When anti-Ruddlesden–Popper Ca4Bi2O(001) deposited on orthorhombic Ca2Ge(100) is calculated with r²SCAN+rVV10 with HSE06 band edges, the VBO (Ca4Bi2O relative to Ca2Ge) is 0.53 eV and the CBO (Ca4Bi2O relative to Ca2Ge) is 0.76 eV. We ran HSE06 on C7H4FeN3O2S2 in P-1 and found that its computed VBM–CBM gap is 3.3 eV.